Computed values

Task: estimate the PET-MAD-S 1.6 (machine-learned potential) result for LiAgB2S4 (I-4).
Answer: elastic stiffness coefficient c44 45.58 GPa, Poisson's ratio νH in the Hill approximation 0.304, polycrystalline longitudinal elastic wave velocity vl 5.985 km/s, vt (polycrystal) 3.177 km/s and elastic Debye temperature θD 423.6 K

Task: estimate the PET-OMAD-S (machine-learned potential) result for HfTeH2 (R3m).
Answer: elastic stiffness coefficient c44 61.58 GPa, Poisson's ratio νH in the Hill approximation 0.170, polycrystalline longitudinal elastic wave velocity vl 4.522 km/s, vt (polycrystal) 2.852 km/s and elastic Debye temperature θD 394.9 K

Task: estimate the PET-OMat-S (machine-learned potential) result for Ta3Ti2 (I4/mmm) (remark: doubtful: it relaxed to a cell whose proportions differ from the given one's by over 8%).
Answer: elastic stiffness coefficient c44 36.58 GPa, Poisson's ratio νH in the Hill approximation 0.392, polycrystalline longitudinal elastic wave velocity vl 3.921 km/s, vt (polycrystal) 1.656 km/s and elastic Debye temperature θD 213.6 K

Task: estimate the PET-OMat-S (machine-learned potential) result for CaAuCd3 (I4mm).
Answer: elastic stiffness coefficient c44 18.98 GPa and Poisson's ratio νH in the Hill approximation 0.407

Task: estimate the SevenNet-0+D3(BJ) (machine-learned potential) result for ScHfSbO6 (P312).
Answer: elastic stiffness coefficient c44 82.46 GPa, Poisson's ratio νH in the Hill approximation 0.288, polycrystalline longitudinal elastic wave velocity vl 6.120 km/s, vt (polycrystal) 3.341 km/s and elastic Debye temperature θD 482.9 K

Task: estimate the PET-OMAD-S (machine-learned potential) result for HfZrBi (I4/mmm).
Answer: elastic stiffness coefficient c44 14.48 GPa, Poisson's ratio νH in the Hill approximation 0.376, polycrystalline longitudinal elastic wave velocity vl 3.445 km/s, vt (polycrystal) 1.533 km/s and elastic Debye temperature θD 181.4 K

Task: estimate the SevenNet-l3i5 (machine-learned potential) result for Er2ScInO (P4/mmm).
Answer: elastic stiffness coefficient c44 45.97 GPa, Poisson's ratio νH in the Hill approximation 0.340, polycrystalline longitudinal elastic wave velocity vl 4.347 km/s, vt (polycrystal) 2.142 km/s and elastic Debye temperature θD 262.6 K

Task: estimate the PET-OMat-S (machine-learned potential) result for ZrTi2B6 (R-3m).
Answer: elastic stiffness coefficient c44 240.2 GPa, Poisson's ratio νH in the Hill approximation 0.132, polycrystalline longitudinal elastic wave velocity vl 10.32 km/s, vt (polycrystal) 6.721 km/s and elastic Debye temperature θD 1047 K

Task: estimate the PBEsol result for Hg2Zn3S3Te2 (R3m).
Answer: elastic stiffness coefficient c44 16.87 GPa, Poisson's ratio νH in the Hill approximation 0.342, polycrystalline longitudinal elastic wave velocity vl 3.602 km/s, vt (polycrystal) 1.764 km/s and elastic Debye temperature θD 202.0 K

Q: What does r2SCAN give for TiTa4Re5 (P4/mmm)?
A: The elastic stiffness coefficient c44 is 119.5 GPa, the Poisson's ratio νH in the Hill approximation is 0.294, the polycrystalline longitudinal elastic wave velocity vl is 5.115 km/s, the vt (polycrystal) is 2.764 km/s and the elastic Debye temperature θD is 364.7 K.

Task: estimate the PET-OMat-S (machine-learned potential) result for LaCoGe2Si (I4mm).
Answer: elastic stiffness coefficient c44 53.13 GPa, highest Γ-point phonon frequency of the simulation cell 345.2 cm-1, Poisson's ratio νH in the Hill approximation 0.269, polycrystalline longitudinal elastic wave velocity vl 4.986 km/s, vt (polycrystal) 2.803 km/s and elastic Debye temperature θD 352.5 K

Q: What does PET-OMat-S (machine-learned potential) give for Sc6AlN7 (R-3)?
A: The elastic stiffness coefficient c44 is 135.6 GPa, the Poisson's ratio νH in the Hill approximation is 0.205, the polycrystalline longitudinal elastic wave velocity vl is 9.660 km/s, the vt (polycrystal) is 5.886 km/s and the elastic Debye temperature θD is 866.5 K.

Q: What does SevenNet-0 (machine-learned potential) give for Ni4CoAl5 (P4/mmm)?
A: The elastic stiffness coefficient c44 is 73.89 GPa, the Poisson's ratio νH in the Hill approximation is 0.380, the polycrystalline longitudinal elastic wave velocity vl is 6.239 km/s, the vt (polycrystal) is 2.741 km/s and the elastic Debye temperature θD is 403.0 K.

Task: estimate the PET-OMAD-S (machine-learned potential) result for Mg3PtAl3Ge2 (P-62m).
Answer: elastic stiffness coefficient c44 46.61 GPa, Poisson's ratio νH in the Hill approximation 0.278, polycrystalline longitudinal elastic wave velocity vl 5.151 km/s, vt (polycrystal) 2.858 km/s and elastic Debye temperature θD 365.5 K

Task: estimate the PET-OMat-S (machine-learned potential) result for Cu3AuSn6 (R-3m).
Answer: elastic stiffness coefficient c44 22.48 GPa, Poisson's ratio νH in the Hill approximation 0.366, polycrystalline longitudinal elastic wave velocity vl 3.359 km/s, vt (polycrystal) 1.544 km/s and elastic Debye temperature θD 184.2 K

Q: What does MACE-MPA-0 (machine-learned potential) give for Ag4Mg5Al (P4/mmm)?
A: The elastic stiffness coefficient c44 is 41.50 GPa, the Poisson's ratio νH in the Hill approximation is 0.348, the polycrystalline longitudinal elastic wave velocity vl is 3.917 km/s, the vt (polycrystal) is 1.892 km/s and the elastic Debye temperature θD is 238.6 K.

Task: estimate the MACE-MPA-0 (machine-learned potential) result for Pb5SSe4 (I4/mmm).
Answer: elastic stiffness coefficient c44 14.29 GPa, Poisson's ratio νH in the Hill approximation 0.286, polycrystalline longitudinal elastic wave velocity vl 3.089 km/s, vt (polycrystal) 1.689 km/s and elastic Debye temperature θD 181.2 K

Task: estimate the PET-MAD-S 1.6 (machine-learned potential) result for SnPb14Si (R3m).
Answer: elastic stiffness coefficient c44 10.42 GPa, Poisson's ratio νH in the Hill approximation 0.339, polycrystalline longitudinal elastic wave velocity vl 2.463 km/s, vt (polycrystal) 1.216 km/s and elastic Debye temperature θD 119.3 K

Q: What does SevenNet-l3i5 (machine-learned potential) give for TiCo5Al4 (P4/mmm)?
A: The elastic stiffness coefficient c44 is 94.03 GPa, the Poisson's ratio νH in the Hill approximation is 0.316, the polycrystalline longitudinal elastic wave velocity vl is 6.487 km/s, the vt (polycrystal) is 3.364 km/s and the elastic Debye temperature θD is 490.4 K.

Q: What does SG4 give for Ga3Al3As2Sb4 (P3m1)?
A: The elastic stiffness coefficient c44 is 23.64 GPa, the Poisson's ratio νH in the Hill approximation is 0.284, the calculated Vickers hardness (empirical relation) is 4.351 GPa, the polycrystalline longitudinal elastic wave velocity vl is 4.470 km/s, the vt (polycrystal) is 2.453 km/s and the elastic Debye temperature θD is 272.1 K.